Calculated properties

With r²SCAN+D3(BJ), we obtain for Zr<sub>4</sub>N<sub>4</sub>AtI<sub>3</sub> [Fmm2] a volume of the unit cell (48 atoms) of 1179 Å³ and a volume per atom of 24.56 Å³.
Calculations on hexagonal La<sub>2</sub>O<sub>3</sub> [P-3m1] with revPBE yield a volume of the unit cell of 84.90 Å³ and a number of atoms in the cell of 5.
With r²SCAN+rVV10, we obtain for BaS<sub>3</sub> [P-42<sub>1</sub>m] a volume of the unit cell of 196.6 Å³ and a number of formula units Z of 2.
Calculations on monoclinic CrCl<sub>3</sub> with vdW-DF-cx yield a volume of the unit cell of 358.1 Å³ and a number of formula units Z of 4.
Calculations on MgPtIn [P63/mmc] with r2SCAN yield a volume of the unit cell (6 atoms) of 110.5 Å³.
With LDA, we obtain for AgAlSnTe<sub>2</sub>S<sub>2</sub> [C2] a volume of the unit cell of 378.0 Å³ and a number of atoms in the cell of 14.
With PET-OMat-S (machine-learned potential), we obtain for PtCoNi2B2 [Fmm2] a volume of the unit cell (Z = 4) of 232.1 Å³.
With r²SCAN+U+rVV10, we obtain for CoWO4(CO2) [Pc] a volume of the unit cell (Z = 2) of 302.6 Å³.
Calculations on hexagonal GaVC2 [P63mc] with r2SCAN yield a volume of the unit cell of 96.61 Å³, a number of formula units Z of 2 and a volume per atom of 12.08 Å³.
With PBE, we obtain for BaSbCl [Cc] a volume of the unit cell (Z = 4) of 457.1 Å³.
Calculations on C<sub>28</sub>H<sub>28</sub>CoN<sub>2</sub>O<sub>6</sub> [P-1] with r²SCAN+rVV10 yield a volume of the unit cell (65 atoms) of 573.3 Å³ and a volume per atom of 8.820 Å³.
With HSE06, we obtain for Fr<sub>2</sub>RbBiH<sub>5</sub>F [I4mm] a volume of the unit cell of 497.6 Å³ and a number of atoms in the cell of 20.
With r2SCAN, we obtain for NaAlS2 [R-3m] a volume of the unit cell (hexagonal axes) of 213.3 Å³ and a number of formula units Z of 3.
Calculations on NaLi<sub>2</sub>AgHfS<sub>4</sub> [P-42m] with PBEsol yield a volume of the unit cell of 215.3 Å³, a number of atoms in the cell of 9 and a volume per atom of 23.92 Å³.
With PBEsol, we obtain for Pd<sub>3</sub>Tl<sub>2</sub>Se<sub>2</sub> [R-3m] a volume of the unit cell (hexagonal axes) of 425.6 Å³, a number of formula units Z of 3 and a volume per atom of 20.26 Å³.
Calculations on Ba2TiSnO6 [Fm-3m] with MACE-MPA-0 (machine-learned potential) yield a volume of the unit cell (Z = 4) of 550.7 Å³ and a volume per atom of 13.77 Å³.